1. CdPbGe2P4 [I-4]: MS2 (remark: doubtful: it includes the strain energy of another functional's geometry) excess enthalpy over a mechanical mixture of I-42d CdGeP2 and I-42d PbGeP2 80.03 meV/atom